First-principles data

GGA-PBEsol run on ReRb2CsO4 (space group I-4) finished: unit cell volume (16 atoms) = 346.6 Å³
GGA-PBEsol run on IrScY (space group Pnma) finished: unit cell volume (12 atoms) = 254.9 Å³, volume per atom = 21.24 Å³
PET-MAD-S 1.6 (machine-learned potential) run on rock-salt ScN (space group Fm-3m) finished: volume of the conventional unit cell (8 atoms) = 89.83 Å³
optB88-vdW run on Ge4C (space group R3m) finished: unit cell volume (hexagonal axes, Z = 6) = 589.8 Å³